With phonons alone in PBEsol, at 300 K, we obtain for H1 Rh6 Ti2 [Fm-3m, No. 225] a 300 K mean free path of conduction electrons of 10.5 nm.